DFT results

formula; space group; case; theory; remark; result
Ca3BiSb; Pmmn; -; r2SCAN+SOC; -; "valence-band spin splitting Δ_v 0.00 meV; valence-band spin-splitting coefficient α 0.00 eV Å; conduction-band spin splitting Δ_c 0.00 meV; spin-splitting coefficient α_CB 0.00 eV Å"
BaCd3O4; Cmmm; -; MACE-MPA-0 (machine-learned potential); -; Debye temperature derived from elastic moduli 241.2 K
Ca3Pd; Pnma; (100) surface, 7.7 Å film; DFT-r2SCAN; doubtful; mean density of states in a window of roughly ±0.2 eV centred on E_F 0.792 states/eV per atom
LaYSeS; #160; -; PET-OMat-S (machine-learned potential); -; "elastic modulus C44 62.01 GPa; Poisson's ratio ν_H in the Hill approximation 0.310; speed of sound (longitudinal, polycrystalline) 4.583 km/s; v_t (polycrystal) 2.404 km/s; Debye temperature derived from elastic moduli 275.1 K"
Na₂RaCoV₂O₈; #147; -; r2SCAN+U; -; μ_0M_s 0.18 T
Pt₅Au; #123; -; MACE-MPA-0 (machine-learned potential); -; formation energy 0.03 eV/atom
yttrium monoaluminate; -; (010)-oriented film, about 11 Å thick, orientation given in the ordered crystal's axes, with sulfur in place of the outermost oxygen; DFT-HSE06; -; calculated band gap 3.09 eV
Rb₂Ag₂PaSe₄; #12; -; DFT-HSE06; -; calculated band gap 2.00 eV